First-principles data

Within r2SCAN+rVV10, La₄RhTe₂Se (space group P2/m, No. 10) is found to have an energy above hull of 33 meV/atom, a cohesive energy of 5.46 eV/atom, a states at Fermi level of 0.72 per eV per atom, an unenhanced Sommerfeld coefficient of 13.52 mJ/(mol K²), a density of 6.69 g/cm³ and a formation energy with spin-orbit coupling of -1.648 eV/atom.

Ba₈InGe₂ (space group C2/m, No. 12) was studied in r²SCAN, where its energy above hull equals 58 meV/atom, its cohesive energy equals 2.82 eV/atom, its states at Fermi level equals 0.32 per eV per atom, its unenhanced Sommerfeld coefficient equals 8.4 mJ/(mol K²) and its density equals 4.62 g/cm³.